Computed values

| Compound | Space group | Theory | Result |
|---|---|---|---|
| Ti3C2Sb | P63/mmc | r²SCAN | cell volume 159.0 Å³; number of formula units Z 2 |
| LaZnP | P63/mmc | PET-OMAD-S (machine-learned potential) | cell volume 121.6 Å³; number of atoms in the cell 6; volume per atom 20.27 Å³ |
| Sr(N3)2 | Fddd | HSE | unit cell volume (56 atoms) 853.4 Å³ |
| TiCu2Al | P63/mmc | PET-OMat-S (machine-learned potential) | volume of the conventional unit cell 113.0 Å³; number of atoms in the cell 8 |
| C10H16Br3HgN | P-1 | r2SCAN+rVV10 | unit-cell volume 708.0 Å³; number of atoms in the cell 62 |
| InScO3 | C2/m | MACE-MPA-0 (machine-learned potential) | volume of the conventional unit cell 260.7 Å³; number of atoms in the cell 20; volume per atom 13.04 Å³ |
| La3Mg2N4 | R-3m | r2SCAN+rVV10 | unit cell volume (hexagonal axes, 27 atoms) 434.7 Å³ |
| S8O | Cmc21 | r2SCAN+D4 | cell volume 884.9 Å³; number of atoms in the cell 36 |
| CaNi9Si3 | C2/m | r²SCAN | unit cell volume 306.0 Å³; number of formula units Z 2; volume per atom 11.77 Å³ |
| NH4CdCl3 | Pnma | r2SCAN+rVV10 | conventional cell volume 523.1 Å³; number of formula units Z 4 |
| Ni3InIO8 | P-1 | r2SCAN+U | unit-cell volume 327.3 Å³; number of formula units Z 2; volume per atom 12.59 Å³ |
| In2BBi3 | Cm | GGA-PBEsol | unit cell volume (Z = 2) 305.1 Å³; volume per atom 25.43 Å³ |
| Sc5BTe4 | I4/m | r²SCAN | volume of the conventional unit cell 476.6 Å³; number of formula units Z 2 |
| alpha-Mg | - | PET-OMat-S (machine-learned potential) | unit cell volume 45.34 Å³; number of atoms in the cell 2 |
| NaLa(CO3)2 | Pmc21 | HSE | unit-cell volume 261.0 Å³; number of formula units Z 2; volume per atom 13.05 Å³ |
| In8Ge7O24(CO4) | Cm | revTPSS | unit cell volume (88 atoms) 1112 Å³ |
| Pd3Pt | I4/mmm | r²SCAN | unit cell volume 120.2 Å³; number of formula units Z 2 |
| BaZn3In | I4mm | r²SCAN | conventional cell volume (10 atoms) 238.8 Å³ |
| Ca2Au5Al2 | P4/mmm | GGA-PBEsol | volume of the unit cell 178.4 Å³; number of formula units Z 1 |
| FeV2S4 | C2/m | r²SCAN | unit cell volume 233.0 Å³; number of atoms in the cell 14; volume per atom 16.64 Å³ |
| BaTb2O4 | Pnma | r²SCAN | unit cell volume (Z = 4) 441.6 Å³ |
| Li11Sr2N5 | Cmmm | r²SCAN | volume of the unit cell 474.8 Å³; number of formula units Z 2; volume per atom 13.19 Å³ |
| Ba2PtAg | P21/m | r²SCAN | unit cell volume 259.5 Å³; number of formula units Z 2; volume per atom 32.44 Å³ |
| Zr3In | P63/mmc | GGA-PBEsol | conventional cell volume (8 atoms) 173.0 Å³ |